DFT results

With DFT-PBEsol, we obtain for K₂OsO₂Br₂Cl₂ in Fmmm a mean electronic relative permittivity of 3.312 and a long-wavelength refractive index (mean over directions) of 1.820.
With DFT-r2SCAN, we obtain for Ga₃BP₃As in Amm2 (remark: doubtful) a mean electronic relative permittivity of 10.13 and a long-wavelength refractive index (mean over directions) of 3.183.
With DFT-PBEsol, we obtain for Cs₂CaBrClI₂ in Immm a mean electronic relative permittivity of 3.139 and a long-wavelength refractive index (mean over directions) of 1.772.
With EV93, we obtain for TlCuAgInCl₆ in R3 a mean electronic relative permittivity of 3.438 and a long-wavelength refractive index (mean over directions) of 1.854.
With r2SCAN+D3(BJ)-ATM, we obtain for aluminium(II) oxide in Immm a mean electronic relative permittivity of 4.301 and a long-wavelength refractive index (mean over directions) of 2.074.
With DFT-PBEsol, we obtain for Ga₂Se₂Te in I4₁md a mean electronic relative permittivity of 7.352, a long-wavelength refractive index (mean over directions) of 2.712 and a birefringence (extraordinary less ordinary index) of -0.118.
Calculations on Mg₆Se₅S in P6̄2m with DFT-r2SCAN yield a mean electronic relative permittivity of 5.665, a long-wavelength refractive index (mean over directions) of 2.380 and a birefringence (extraordinary less ordinary index) of -0.003.
With PBEsol+D3(BJ), we obtain for Cs₂NaAlCl₆ in Fm3̄m a mean electronic relative permittivity of 2.902, a long-wavelength refractive index (mean over directions) of 1.704 and a birefringence (extraordinary less ordinary index) of 0.000.